| formula | space group | theory | V/N [Å³/atom] |
|---|---|---|---|
| triclinic KCoCrF6 | P-1, triclinic | r²SCAN+U | 15.3 |
| orthorhombic Ca3Ga2Ge3 | Cmcm, orthorhombic | r2SCAN meta-GGA | 23.0 |